DFT results

Formula, Space group, Theory, Result
Ba2Pd2Sn, Immm, r²SCAN, hull distance 56 meV/atom; crystal binding energy relative to isolated atoms 3.81 eV atom⁻¹; total density of states (TDOS) at E_F 0.55 per eV per atom; unrenormalized Sommerfeld coefficient γ_0 6.45 mJ/(mol K²); crystallographic density D_x 7.15 g/cm³; formation energy with SOC -0.703 eV atom⁻¹
GeIrSe, "Pca21, #29", "self-consistent phonons (a learned potential corrected by r2SCAN+rVV10, on DFT's structure as the potential relaxed it when warm)", "σ^A (300 K, SCPH, r2SCAN-corrected MLIP, no zero-point motion) 0.30; lowest cell-doubling ω_static (SCPH, 300 K, r2SCAN-corrected MLP) 29 cm-1; static frequency of the lowest-lying zone-centre optic mode at 300 K by SCPH with an interatomic potential corrected to the r2SCAN level 63 cm-1; static ω_min in the supercell (SCPH, r2SCAN-corrected ML potential, T = 300 K) 29 cm-1; vibrational entropy at 300 K by SCPH in a potential corrected to r2SCAN 105.3 J/(mol K); F_vib(300 K, SCPH, r2SCAN-corrected MLIP) -27.2 meV/atom"
Sc3Ti2GaCo6, "Immm, #71", PBEsol+DMFT, Sommerfeld coefficient γ 44.24 mJ/(mol K²)
Pd8ZnSi2, "C2/m, #12", r²SCAN, hull distance 46 meV/atom; crystal binding energy relative to isolated atoms 4.49 eV atom⁻¹; total density of states (TDOS) at E_F 0.37 per eV per atom; unrenormalized Sommerfeld coefficient γ_0 9.7 mJ/(mol K²); crystallographic density D_x 10.07 g/cm³
La3ZnN, "P4/mbm, #127", r2SCAN+rVV10, hull distance 38 meV/atom; crystal binding energy relative to isolated atoms 4.61 eV atom⁻¹; total density of states (TDOS) at E_F 0.81 per eV per atom; unrenormalized Sommerfeld coefficient γ_0 9.60 mJ/(mol K²); crystallographic density D_x 6.45 g/cm³
Hf2Cu2Sn, "P4/mbm, #127", r²SCAN, hull distance 0.0 meV/atom; crystal binding energy relative to isolated atoms 5.07 eV atom⁻¹; total density of states (TDOS) at E_F 0.30 per eV per atom; unrenormalized Sommerfeld coefficient γ_0 3.55 mJ/(mol K²); crystallographic density D_x 11.4 g/cm³; formation energy with SOC -0.314 eV atom⁻¹
Ca2Ni3RhSn4, P-4m2, r²SCAN, hull distance 37 meV/atom; crystal binding energy relative to isolated atoms 4.12 eV atom⁻¹; total density of states (TDOS) at E_F 0.48 per eV per atom; unrenormalized Sommerfeld coefficient γ_0 11.4 mJ/(mol K²); crystallographic density D_x 6.93 g/cm³; formation energy with SOC -0.456 eV atom⁻¹
La2Nb2O5S2, "I4/mmm, #139", r²SCAN, hull distance 93 meV/atom; crystal binding energy relative to isolated atoms 6.59 eV atom⁻¹; total density of states (TDOS) at E_F 0.19 per eV per atom; unrenormalized Sommerfeld coefficient γ_0 5.0 mJ/(mol K²); crystallographic density D_x 5.34 g/cm³
CaPd4Au8, "I4/mmm, #139", r²SCAN, hull distance 32 meV/atom; crystal binding energy relative to isolated atoms 3.79 eV atom⁻¹; total density of states (TDOS) at E_F 0.34 per eV per atom; unrenormalized Sommerfeld coefficient γ_0 10.4 mJ/(mol K²); crystallographic density D_x 14.36 g/cm³; formation energy with SOC -0.259 eV atom⁻¹
ZrGeSi, "Cmcm, #63", "r2SCAN, quasi-harmonic to first order, at constant pressure, with the electrons' part, if any", r2SCAN isobaric heat capacity at 300 K 69.3 J/(mol K)
Li3Zn2SbO6, "C2/m, #12", r²SCAN, C_v(50 K) 28 J/(mol K); C_v(100 K) 90 J/(mol K); C_v(200 K) 188 J/(mol K); C_v(298 K) 236 J/(mol K); C_v(600 K) 281 J/(mol K); C_v(1000 K) 293 J/(mol K)
FeRu2Ir6, "C2/m, #12", r²SCAN, hull distance 51 meV/atom; crystal binding energy relative to isolated atoms 6.69 eV atom⁻¹; total density of states (TDOS) at E_F 0.89 per eV per atom; unrenormalized Sommerfeld coefficient γ_0 18.81 mJ/(mol K²); crystallographic density D_x 18.78 g/cm³; formation energy with SOC -0.034 eV atom⁻¹